DFT results

Task: estimate the CCSD(T) embedded in RPA+ result for Br$_{\mathrm{i}}$ diffusion in hexagonal boron nitride (charge state +1) (remark: this method missed its lab check).
Answer: diffusion barrier in the (0 0 1) plane 0.18 eV

Task: estimate the r²SCAN with HSE06 band edges result for a Gd contact on Ga$_{2}$AsSb(001) (remark: this method failed a lab check: a barrier's change between two contacts on one III–V crystal; this method failed a lab check: a barrier's change between two nitrides or other such compounds on Si or Ge; 4f levels left out).
Answer: Schottky barrier to the conduction band -0.13 eV and Schottky barrier to the valence band 0.54 eV

Q: What does r²SCAN+rVV10 shifted to the HSE06 gap give for BaB$_{2}$Te$_{2}$S$_{6}$ (P$\bar{1}$)?
A: The refractive index at 589 nm for light polarized at 10° to a is 1.72, the n(589 nm, E nearly ⊥ ac) is 2.77 and the refractive index (589 nm, 5° from c) is 3.85.

Q: What does DFT (r2SCAN) give for Hf$_{5}$N$_{4}$ (I4/m)?
A: The width of the energy range where the principal components of Re ε differ in sign is 0.00 eV and the interband ε$_{2}$ averaged over 800–2500 nm is 39.

Task: estimate the DFT (r2SCAN) result for SmNiRuGe2 (I-4m2).
Answer: average DOS within approximately ±0.2 eV of the Fermi level 1.215 states/eV per atom, electron spin polarization in an energy window around E$_{F}$ 65.96 % and largest on-site spin moment 5.545 Bohr magnetons

Q: What does DFT (r2SCAN) give for Ba$_{2}$LuOsO$_{6}$ (Fm$\bar{3}$m)?
A: The maximum spin moment within an atomic sphere is 1.33 Bohr magnetons.

Task: estimate the DFT (r2SCAN) result for a (0 0 1)-oriented surface of Sc$_{2}$Mg$_{2}$CuAu$_{2}$Zn (P$\bar{4}$m2) (AuZn termination above ScMg).
Answer: WF 4.23 eV

Task: estimate the r²SCAN+rVV10 result for GeTe glass (atomic ratio Ge:Te = 31:69) (remark: a learned potential made the glass).
Answer: material density 5.396 g/cm³, Young modulus 20.848 GPa, average coordination number 2.667, average bond length d$_{avg}$ 2.676 Å and formation energy 0.061 eV atom⁻¹

Task: estimate the DFT (r2SCAN) result for Gd$_{2}$CoAl$_{4}$Ge$_{2}$ (I4/mmm).
Answer: theoretical band gap E$_{g}$ 0.00 eV

Q: What does DFT (r2SCAN) give for Ti2Pt2NiCuAl2 (P-4m2) (at 2.5 GPa)?
A: The minimum optical phonon frequency ω$_{min}$ at the Γ point (imaginary modes negative) is 30.22 cm^-1.

Q: What does DFT (r2SCAN) give for YbRe$_{2}$ (P6$_{3}$/mmc)?
A: The formation energy per atom is -0.12 eV atom⁻¹.

Q: What does DFT (r2SCAN) give for NbRhZn (P$\bar{6}$2m)?
A: The NN Rh–Zn separation is 2.61 Å and the NN Nb–Rh separation is 2.71 Å.

Task: estimate the r²SCAN+rVV10 result for Hg$_{2}$TlBr (Cmcm).
Answer: perceptual lightness L* 74, redness (a*) -4, yellowness (b*) -7 and CIE 1976 a,b chroma 8

Q: What does AFQMC on cohesion (against r²SCAN+rVV10) give for β-SnSe (Cmcm)?
A: The AFQMC correction to the cohesive energy is -0.05 eV atom⁻¹.

Task: estimate the DFT (r2SCAN) result for ScHf$_{5}$ (P$\bar{6}$2m).
Answer: D$_{calc}$ 11.56 g/cm³, energy relative to competing phases -1 meV per atom, cohesive energy 6.03 eV atom⁻¹ and DOS at E$_{F}$ 0.60 per eV per atom

Q: What does hybrid DFT (HSE06) give for LaTi$_{2}$Zn (P4mm)?
A: The minimum optical phonon frequency ω$_{min}$ at the Γ point (imaginary modes negative) is 97.16 cm^-1.

Task: estimate the r²SCAN with HSE06 band edges result for F$_{\mathrm{i}}$ in CaSnF$_{6}$ (R$\bar{3}$).
Answer: unpaired-electron count n$_{unp}$ at a net charge of 0 1 and unpaired-electron count n$_{unp}$ at a net charge of -1 0.00

Q: What does hybrid DFT (HSE06) give for the N$_{\mathrm{O}}$-V$_{\mathrm{In}}$ complex in indium gallium zinc oxide (P2/m) (long-range-ordered alloy) (remark: N_O–v_In(+4) may not be converged)?
A: The μ$_{spin}$(q = +4) is 0 Bohr magnetons.

Q: What does r²SCAN with HSE06 band edges give for Ce on Zn's site in BeZnSi2P4 (I-4)?
A: The unpaired-electron count n$_{unp}$ at a net charge of +2 is 0.00, the unpaired-electron count n$_{unp}$ at a net charge of +1 is 1 and the unpaired-electron count n$_{unp}$ at a net charge of 0 is 2.

Task: estimate the DFT (r2SCAN) result for SrMgP$_{3}$O$_{2}$N$_{5}$ (P2$_{1}$/c) (absolute temperature 600 K).
Answer: cutoff frequency for 50% of the phonon heat transport in 100 nm grains 75 cm^-1 and cutoff frequency for 90% of the phonon heat transport in 100 nm grains 488 cm^-1

Q: What does r²SCAN+rVV10 give for Ca4As2Se (Fd-3m) (at 600 K)?
A: The size of cubic forces relative to harmonic forces in per cent for classical thermal motion is 29, the four-phonon percentage of the total scattering rate of heat-carrying phonons is 10 and the Wigner coherence term as a percentage of total κ$_{L}$ is 12.

Task: estimate the HSE06 + SOC result for electrons in VOF3 (P21/c) (remark: The electrons are so heavy that they may hop rather than move in bands, which the calculation assumes).
Answer: Seebeck coefficient S at T = 300 K and doping concentration 1e+18 cm⁻³ -799 μV K⁻¹, Seebeck coefficient S at T = 300 K and doping concentration 1e+19 cm⁻³ -600 μV K⁻¹, Seebeck coefficient S at T = 300 K and doping concentration 1e+20 cm⁻³ -402 μV K⁻¹ and Seebeck coefficient S at T = 300 K and doping concentration 1e+21 cm⁻³ -204 μV K⁻¹

Q: What does PET-OMAD-S (machine-learned potential) give for In$_{\mathrm{Ti}}$ (7-fold site) in Ti$_{3}$B$_{4}$ (C2/m) (1 in every 15 substituted)?
A: The substitutional energy is 3.48 eV.

Task: estimate the r²SCAN with HSE06 band edges result for Zr$_{\mathrm{Ho}}$ in fergusonite holmium orthotantalate (C2/c) (under the most favorable growth conditions for the defect).
Answer: formation energy in the +1 charge state with the Fermi level at the valence band maximum -4.04 eV and formation energy in the -1 charge state with the Fermi level at the valence band maximum 6.21 eV